Compound	Space group	Method	Result
SnCu2	Fd-3m, No. 227	rMS-RPBEl	unit cell volume 368.1 Å³; number of atoms in the cell 24; volume per atom 15.34 Å³
TiNiBi2O6	R3, No. 146	r2SCAN+U	cell volume (hexagonal axes) 374.1 Å³; number of atoms in the cell 30
CuIr2La4	C2/m, No. 12	r2SCAN	cell volume (14 atoms) 405.9 Å³
GaAl3O6	R3, No. 146	LDA	cell volume (hexagonal axes) 258.3 Å³; number of formula units Z 3; volume per atom 8.610 Å³
ZrAuIn	P-43m	PBEsol	cell volume 274.9 Å³; number of formula units Z 4; volume per atom 22.90 Å³
Ti3Al3Si2C4	P-3m1	mBEEF	cell volume V (12 atoms) 141.0 Å³
AlCuPtTi	F-43m, No. 216	PBEsol	cell volume V 225.6 Å³; number of formula units Z 4
Nb2TaC3	Immm, No. 71	PET-OMat-S (machine-learned potential)	volume of the unit cell 136.4 Å³; number of atoms in the cell 12
Ti6N	P-31m	PET-OMat-S (machine-learned potential)	conventional cell volume (Z = 1) 108.3 Å³
NF3	Fd-3	r2SCAN+rVV10	unit cell volume 2071 Å³; number of atoms in the cell 128; volume per atom 16.18 Å³
yttrium monosilicide	Pnma, No. 62	r2SCAN	unit cell volume 173.7 Å³; number of atoms in the cell 8
Zn4RuLu	F-43m, No. 216	PBEsol	unit-cell volume 351.5 Å³; number of atoms in the cell 24
ZnO	F-43m	r2SCAN+D3(BJ)	unit cell volume 93.12 Å³; number of formula units Z 4
silver zinc diphosphate	P42/mnm, No. 136	r2SCAN	cell volume 628.3 Å³; number of atoms in the cell 48
TiCs2I2Br4	I4/mmm, No. 139	HSEsol	volume of the unit cell (18 atoms) 656.5 Å³; volume per atom 36.47 Å³
In4GaP3Sb2	R3m	PBEsol	cell volume V (hexagonal axes) 835.2 Å³; number of atoms in the cell 30; volume per atom 27.84 Å³
Mg2SiO4	P-3m1	rigid-ion Morse (force field)	unit-cell volume (14 atoms) 152.0 Å³
AlB2-type zirconium boride	-	PBE	unit cell volume 30.82 Å³; number of formula units Z 1
Ga3InN4	Cm, No. 8	PET-OMAD-S+D3(BJ) (machine-learned potential)	unit cell volume 194.5 Å³; number of formula units Z 2
fcc iridium	Fm-3m, No. 225	HSE06+D3	volume of the conventional unit cell 54.28 Å³; number of atoms in the cell 4
zirconium(IV) telluride	P-3m1, No. 164	PBE+D3(BJ)	unit-cell volume (Z = 1) 84.99 Å³
CuLaSb	P63/mmc, No. 194	PBEsol	unit cell volume 143.1 Å³; number of atoms in the cell 6
CaCsCO3F	P-6m2, No. 187	SevenNet-0 (machine-learned potential)	cell volume V (7 atoms) 117.7 Å³
dihafnium sulfide	P63/mmc, No. 194	optPBE-vdW	unit-cell volume (6 atoms) 117.9 Å³; volume per atom 19.66 Å³